Computed values

| Compound | Symmetry | System | Functional | Remark | Result |
|---|---|---|---|---|---|
| AuBaPSr | F-43m, no. 216 | - | r2SCAN+rVV10 | - | vibrational free energy at 50 K 17 meV atom⁻¹; vibrational free energy at 100 K 9 meV atom⁻¹; vibrational free energy at 200 K -23 meV atom⁻¹; vibrational free energy at 298 K -66 meV atom⁻¹; vibrational free energy at 600 K -242 meV atom⁻¹; vibrational free energy at 1000 K -536 meV atom⁻¹ |
| MgHg2CdTe4 | I-42m | Hg vacancy | r2SCAN+rVV10 with HSE06 band edges | - | (+2/0) CTL above the VBM 0.01 eV; (+2/0) CTL below the CBM 1.10 eV; (0/-2) CTL above the VBM 0.39 eV; (0/-2) CTL below the CBM 0.72 eV |
| shcherbinaite (divanadium pentoxide) | - | O vacancy, Wyckoff position 4e at (0.25, 0.1, 0.49) | r2SCAN+rVV10 with HSE06 band edges | further charges may be stable | ZPL (h⁺ capture at q = +1) 2.47 eV; reorganization energy for hole capture by the q = +1 defect 0.62 eV; mean energy of the phonons coupled to hole capture by a centre of charge +1 97 meV; lower limit of the Huang-Rhys parameter for hole capture at q = +1 6.4; classical activation barrier to radiationless hole capture at a centre of charge +1 1.40 eV; peak photon energy emitted if hole capture by the +1 charge state is radiative 1.86 eV |
| CaGe2NiSn | I4mm, no. 107 | - | DFT-r2SCAN | - | D_calc 6.018 g cm⁻³; average nearest-neighbour interatomic distance 2.572 Å; unit cell dimension a 4.425 Å; lattice constant c 10.23 Å; average distance between Ca and its 17 nearest neighbours 3.389 Å |
| O5PdRaY2 | P4/mbm, no. 127 | - | DFT-r2SCAN | - | conduction-band effective mass parallel to the ab plane 9.4 m0; c-axis electron effective mass 1.7 m0 |
| Tl3Tm3PaS8 | R-3m | - | r2SCAN+rVV10 | 4f levels left out | E above hull 33 meV atom⁻¹; D_calc 6.62 g cm⁻³; μ_net without 4f moments 0.00 μB per formula unit; energy of formation including the spin-orbit interaction -1.711 eV atom⁻¹ |
| BaAuS6 | P-1 | - | r2SCAN+rVV10 | - | rms displacement u_rms of S along [100] at T = 298 K 0.127 Å; S rms displacement from equilibrium along b, ⟨u_b²⟩^(1/2), at 298 K 0.132 Å; root mean square atomic displacement (S, ∥ c, 298 K) 0.145 Å |
| calcium orthosilicate (Ca2SiO4) | P21/m, no. 11 | - | DFT-r2SCAN | - | electron DOS effective mass 0.48 m0; conduction band effective density of states N_c at room temperature 8.3e+18 cm^-3; energy difference between the first and second conduction bands 0.85 eV; m_h 3.0 m0; valence-band density-of-states effective mass 5.2 m0; effective density of states in the valence band at room temperature 3e+20 cm^-3 |
| Na3NpO4 | Fmmm | - | DFT-r2SCAN | - | net magnetic moment μ 0.0 Bohr magnetons per atom |
| CaGaOY2 | P4/mmm, no. 123 | - | DFT-HSE06 | - | theoretical E_gap 0.0 eV |
| CuFeO4Rh | C2221, no. 20 | - | r2SCAN+U | - | electron DOS effective mass 5.4 m0; conduction band effective density of states N_c at room temperature 3.2e+20 cm^-3; energy of the next same-spin conduction band above the lowest conduction band 0.00 eV; exchange splitting between the conduction band minima of the two spin channels 1.27 eV; m_h 4.2 m0; valence-band density-of-states effective mass 4.4 m0 |
| AgPd2Sc | P4/mmm, no. 123 | - | DFT-r2SCAN | - | R(450 nm) 62 %; R(550 nm) 60 %; R(633 nm) 58 %; R(650 nm) 58 % |
| La4SbAsSe2 | P2/m | - | r2SCAN+rVV10 | - | shear modulus of elasticity 38.6 GPa; E 97.6 GPa; transverse contraction ratio 0.26; D_calc 6.27 g cm⁻³; bulk modulus under hydrostatic loading 68.9 GPa; universal elastic anisotropy index 1.7 |
| MgHf2Zn3 | P4/mmm | - | DFT-r2SCAN | - | V_zz(Mg) 0.16 ×10²¹ V/m²; Mg quadrupolar asymmetry parameter η_Q 0.00; size of the Mg NMR quadrupolar coupling C_Q 0.754 MHz; highest nuclear quadrupole resonance frequency of magnesium 0.226 MHz; V_zz(Hf) 7.24 ×10²¹ V/m²; Hf quadrupolar asymmetry parameter η_Q 0.00 |
| InTiSbO6 | P-31c | - | DFT-r2SCAN | - | electron band mass 0.78 m0 |
| V3Cu | Cmmm | at 5 GPa | DFT-HSE06 | - | density of states within about 0.2 eV of the Fermi energy 0.628 states/eV per atom; Fermi-surface average of v_F 4.429 10⁵ m/s |